Calculated properties

[r²SCAN] SrTe3O8 (P42/m), (110) surface: VBM depth below vacuum = 5.10 eV
[r²SCAN] GaZn2Sc3 (P-3m1): occupation n_3d per Sc atom = 2.1, occupied Sc 3d band centre relative to E_F = -1.67 eV, occupation n_3d per Zn atom = 9.9, occupied Zn 3d band centre relative to E_F = -7.32 eV, occupation n_4s per Ga atom = 1.3, occupied Ga 4s band centre relative to E_F = -6.61 eV
[GGA-PBEsol] CdAl4As4S (R3m), +0.5% biaxial strain in the (10-10) plane: wavenumber of the lowest-lying optical phonon at the Brillouin zone centre (negative if imaginary) = 40.10 cm^-1, orientationally averaged electronic relative permittivity ε_r,∞ = 8.926, isotropically averaged refractive index n(λ → ∞) = 2.988
[r²SCAN] Cu2Zr3Si4 (C2/m): bulk modulus K = 150 GPa
[r2SCAN+U+rVV10] CrSrCsCl6 (P312): electron effective mass m* = 17.00 m_e
[GGA-PBEsol] Ruddlesden-Popper ZrBa2O4 (I4/mmm), shear strain of +4.5% between the [110] and [001] directions (remark: without LO-TO splitting): highest Γ-point phonon frequency = 532 cm^-1
[mBEEF] GaAlAsSb (Pmm2), neutral Ga vacancy (site 1 of 3), 24-atom cell: electronic density of states near the Fermi level (within about 0.4 eV) = 0.377 states/eV per atom
[r2SCAN+rVV10] inverse perovskite Ba3GeO (Pnma): stiffness coefficient c44 = 22.6 GPa, stiffness coefficient c55 = 23.8 GPa, stiffness coefficient c66 = 25.5 GPa
[r²SCAN] Sc6RhGa5 (Cmmm): stiffness coefficient c44 = 61.9 GPa, stiffness coefficient c55 = 63.1 GPa, stiffness coefficient c66 = 15.9 GPa
[r2SCAN+rVV10] ZnF2(100) with a Ru(0001) overlayer (remark: this method failed a lab check: a work of adhesion's change between two substrates): work of separation W_sep = 0.94 J/m², work of adhesion (lesser of the work of separation and twice the metal surface energy) = 0.94 J/m², Young–Dupré contact angle = 135 deg
[r²SCAN] SnCu2MnTe3Se (Cm): E_f = -0.32 eV atom⁻¹
[vdW-DF3-opt2] In5Ag (P4/mmm): E_f = 0.01 eV atom⁻¹